EAM (force field) predicts that Al₄AgCo₃ (Im3̄m) (remark: without LO-TO splitting) has an ω_max(Γ) of 326 cm-1.

MS0 predicts that L12 Ni₃Mn has a density of states within about 0.4 eV of the Fermi energy of 0.572 states/eV per atom, a degree of spin polarisation around E_F of -5.10 % and a maximum local spin moment of 3.612 Bohr magnetons. Measurements on it find an ordered moment of 3.18 μB (powder, for Mn, ordered, W = 0.905, neutron diffraction).

r2SCAN+rVV10 predicts that Sr₂TlKBr₆ (R3) has a valence-band hole effective mass within the ab plane of 4.8 m0 and a hole effective mass along c of 9.9 m0.

optB88-vdW gives thortveitite-type scandium pyrogermanate (-3% biaxial strain in the (100) plane) a calculated direct gap E_g,dir of 4.261 eV.